DFT results

[r²SCAN] Ti2NbAlB8 [P6/mmm]: mean Bader charge on titanium atoms = 1.52 e, mean Bader charge on niobium atoms = 1.40 e, mean Bader charge on aluminum atoms = 2.36 e, mean Bader charge on boron atoms = -0.85 e
[HSE] Cu₂SiTe₃ [Cmc2₁, no. 36]: enthalpy of formation = -0.19 eV/atom